Simulation summary

Calculations on CaNi<sub>3</sub>Ga<sub>2</sub> (P6/mmm, No. 191) with DFT-r2SCAN yield a resistivity times mean free path along worst axis of 40.5 ×10⁻¹⁶ Ω m².
Calculations on MnTa<sub>4</sub>C<sub>2</sub>S<sub>4</sub> (P2/m, No. 10) with DFT-r2SCAN yield a resistivity times mean free path along worst axis of 120 ×10⁻¹⁶ Ω m².